Ta₂Rh₃ (Fdd2)
functional: r²SCAN
unit cell volume: 616.2 Å³
number of formula units Z: 8

InP3O9 (Cc)
functional: GGA-PBE
unit cell volume: 720.2 Å³
number of atoms in the cell: 52
volume per atom: 13.85 Å³

RbCu₂Sb₂ (C2/m)
functional: r²SCAN
unit cell volume: 263.6 Å³
number of formula units Z: 2

SnSiO₄ (P2₁)
functional: MACE-MPA-0 (machine-learned potential)
volume of the unit cell: 225.0 Å³
number of formula units Z: 2
volume per atom: 18.75 Å³

AgCu₈ (R-3)
functional: PET-OMAD-S (machine-learned potential)
conventional cell volume (hexagonal axes): 323.1 Å³
number of atoms in the cell: 27
volume per atom: 11.96 Å³

MnTi₂O₅ (Cc)
functional: r2SCAN+U
volume of the conventional unit cell: 350.4 Å³
number of formula units Z: 4

Y₂AsSb (P3m1)
functional: r²SCAN
cell volume: 221.2 Å³
number of formula units Z: 2

Mg₂PbPBr₃ (P4/mmm)
functional: LDA
unit-cell volume (Z = 1): 177.1 Å³

SrSeS (Cmcm)
functional: vdW-DF3-opt1
cell volume V: 314.8 Å³
number of atoms in the cell: 12
volume per atom: 26.24 Å³

Hg₂CdSe₂S (Cmc2₁)
functional: r²SCAN
conventional cell volume: 674.6 Å³
number of atoms in the cell: 24
volume per atom: 28.11 Å³

Ti₄Te₃SeH₄I₄ (R3m)
functional: rVV10
conventional cell volume (hexagonal axes): 1003 Å³
number of formula units Z: 3

SrAg₂GaSn (I4mm)
functional: HISS
unit cell volume: 239.3 Å³
number of formula units Z: 2

SrGa2Te4 (Cccm)
functional: r²SCAN
conventional cell volume: 945.8 Å³
number of atoms in the cell: 28

Au₆Ag (P4/mmm)
functional: HSE
unit-cell volume: 132.7 Å³
number of atoms in the cell: 7

CoPt₃Ge₄ (Pm)
functional: GGA-PBE
volume of the unit cell: 127.2 Å³
number of formula units Z: 1

BiSbS₃ (C2/m)
functional: PBE+D3(BJ)
cell volume (Z = 4): 487.0 Å³
volume per atom: 24.35 Å³